First-principles data

Formula	Symmetry	Case	Theory	Calculated bandgap energy [eV]	measured
gallium fluoride (GaF3)	R-3c, No. 167	on the r2SCAN structure	G₀W₀@r2SCAN, plus r2SCAN's shift by spin-orbit coupling	10.19	band gap 9.8 eV
Ba1 Ga2	Fd-3m, No. 227	-	MS-PBEl	0.00	-
CsKAuAs	Ama2	on the lattice of RbKAuAs	HSEsol+SOC	1.49	-
ordered Mg0.75Cd0.25F2	Immm, No. 71	-	optB86b-vdW	5.01	-
AgIO3	Pca21	-	r2SCAN0	5.09	band gap 3.4 eV (approximate value)
ordered Sr0.5Ca0.5AuBi	P3m1, No. 156	2 + 2 superlattice	OFR2	0.00	-
In2 N6 Sc3 Y1	P3m1, No. 156	+3% biaxial strain in the (10-10) plane	PBEsol	0.33	-
Co5InGa4	P4/mmm	-	r2SCAN	0.00	-